We ran r²SCAN on Sc2GeAs (Cmcm, orthorhombic) and found that its imaginary part of the interband dielectric function at 3 eV is 14 and its imaginary part of the interband dielectric function at 5 eV is 9.1.
We ran r²SCAN on Ba5Mg4Ga (P4/mmm, tetragonal) and found that its D(E_F) is 0.75 per eV per atom.
When CrTiSbO6 (P42nm, tetragonal) is calculated with r2SCAN+U, the average partial charge on chromium by Bader partitioning is 1.94 e, the average partial charge on titanium by Bader partitioning is 2.44 e, the average partial charge on antimony by Bader partitioning is 3.11 e and the average partial charge on oxygen by Bader partitioning is -1.25 e.
We ran r²SCAN on Ca2Pd2Ga (Immm, orthorhombic) and found that its maximum ρλ over the transport axes is 34.4 ×10⁻¹⁶ Ω m².